- Bi2 Li3 S6 Y1 (C2/m): r²SCAN conventional cell volume (Z = 2) 508.8 Å³
- Ba4GaNb3O12 (Im-3m): r²SCAN conventional cell volume 540.8 Å³, number of formula units Z 2